DFT results

Calculations on body-centered cubic V with PBEsol yield a lattice constant a of 2.959 Å, a density of 6.528 g/cm³, a mean distance to the nearest neighbour of 2.563 Å and a mean distance from V to its 8 nearest neighbours of 2.563 Å. When it is measured, a = 3.024 Å (bcc) and the density is 6.11 g/cm³ (bcc).

With PBEsol, we obtain for Na7Pd4As in P3m1 an energy of formation of -0.15 eV per atom.

With r²SCAN, we obtain for InPaO$_4$ in R$\bar{3}$m an electronic permittivity of 5.44, a lowest optical vibration at Γ of 98 cm⁻¹, a highest vibration at Γ, with the longitudinal shift of 603 cm⁻¹ and a mean frequency of the polar vibrations of 228 cm⁻¹.

Calculations on ZrMoSi in Pnma with r²SCAN yield a density of 7.07 g/cm³, a cohesive energy of 6.09 eV/atom and a states at Fermi level of 0.42 per eV per atom.